Crystal  Symmetry  Functional  Result
Sc₂Mn₃Rh  P6₃/mmc  DFT-r2SCAN  mean spins with what they induce (Mn) 2.88 μB
TiFeAl  Cmcm  DFT-r2SCAN  mean spins with what they induce (Fe) 1.34 μB